Within r2SCAN meta-GGA, CuAl2-type AgIn2 is found to have a magnetic moment of 0.00 μB per formula unit.
Within r2SCAN meta-GGA, FeCoAl in P3m1 is found to have a magnetic moment of 3.31 μB per formula unit.